DFT results

Crystal; Space group; System; Functional; Remark; Mean transverse strain ε_trans [%]
zinc-blende ZnS; F-43m; -1.5% uniaxial strain along [111]; DFT (PBEsol); doubtful; 0.413
ZrTe; P6̄m2; under uniaxial strain of -1.2% in the [0001] direction; r2SCAN meta-GGA; -; 0.486
AlN; -; under uniaxial strain of +0.75% in the [112̄0] direction; DFT (PBEsol); -; -0.194
AlBP2; P3m1; +1.5% uniaxial strain along [1-100]; DFT (PBEsol); -; -0.247
InGaP₂; P3m1; under uniaxial strain of +1.2% in the [0001] direction; DFT (PBEsol); -; -0.271
Pt6ZnSn; P4/mmm; -2.4% uniaxial strain along [001]; DFT (PBE); -; 0.976
Ge2ZrTiO6; R3m; +2.4% uniaxial strain along [0001]; DFT (PBEsol); -; -0.470
Ge₂BiSbS₅; R3m; under uniaxial strain of +3% in the [11̄00] direction; rev-vdW-DF2; -; -0.937
D022 TiAl₃; -; under uniaxial strain of +0.8% in the [001] direction; DFT (PBEsol); -; -0.119
wurtzite BP; -; under uniaxial strain of -1.5% in the [112̄0] direction; DFT (PBE); -; 0.138
LiScS₂; R3̄m; under uniaxial strain of +2.25% in the [11̄00] direction; DFT (PBEsol); -; -0.471
CuPt-type Ga₂AsSb; -; under uniaxial strain of -1% in the [0001] direction; DFT (PBEsol); -; 0.211
TiSiC₂; P3m1; under uniaxial strain of +0.75% in the [112̄0] direction; r2SCAN meta-GGA; -; -0.234
6H-SiC; P6₃mc; under uniaxial strain of +1.6% in the [0001] direction; DFT (PBEsol); -; -0.140
AlBNP; P3m1; under uniaxial strain of -1% in the [112̄0] direction; DFT (PBEsol); -; 0.166
Sc₂AlN₃; P3̄m1; under uniaxial strain of +1% in the [112̄0] direction; DFT (PBEsol); -; -0.206